Formula	Space group	System	Functional	Remark	Result
MoNi9Ga2	P4/mmm	-	vdW-DF3-opt2	-	electronic density of states near the Fermi level (within about 0.4 eV) 0.725 states/eV per atom
BaCuSi2	Pmmn	-	DFT-r2SCAN	-	density of states at the Fermi energy 0.31 per eV per atom
benitoite-type BaSi4O9	-	-	DFT-r2SCAN	-	K/G 1.80; longitudinal sound velocity vL 8.21 km s⁻¹; speed of sound (transverse waves) 4.64 km s⁻¹; Debye velocity 5.16 km s⁻¹; Debye characteristic temperature 665 K; minimum lattice thermal conductivity 1.8 W/(m K)
Ti3MoPd2	P-3m1	-	DFT-PBEsol	-	theoretical density 8.261 g/cm³; ⟨dNN⟩ 2.646 angstrom; unit-cell edge length a 4.420 angstrom; c-axis lattice parameter 10.75 angstrom; mean radius of the first coordination shell around the palladium site 2.853 angstrom
UV2O6	P4_2/mnm	-	r2SCAN+U	-	mean atomic volume 11.6 Å3/atom
Tm2AlSi2	Immm	-	DFT-r2SCAN	-	maximum phonon energy 51 meV
CuMnCrO4	Imma	(011) surface, ending in half a plane of Mn over Cu	DFT-r2SCAN	-	outward relaxation of surface Mn atoms relative to the slab center -0.05 angstrom
GaSe	C2/m	interstitial H	r2SCAN+rVV10 with HSE06 band edges	-	zero-phonon transition energy for electron capture by the q = 0 defect 1.35 eV; Franck–Condon shift for electron capture at charge 0 1.56 eV
AgSnBi	F-43m	-	BLYP	doubtful: the k-mesh, or the interpolation on it, may be too coarse	electronic density of states near the Fermi level (within about 0.4 eV) 0.554 states/eV per atom
K3PrTb2Te6	C2/m	-	DFT-HSE06	4f levels left out	calculated minimum direct band gap 2.51 eV; calculated E_gap with SO coupling 1.58 eV; calculated lowest direct bandgap including spin-orbit interaction 2.38 eV
Ca2AlTaO6	P4mm	-	DFT-r2SCAN	-	in-plane (ab) hole effective mass 4.2 m0; effective hole mass along the crystallographic c axis 1.7 m0
LaPdCuAl2	P4/nmm	-	DFT-r2SCAN	-	bulk modulus K 92 GPa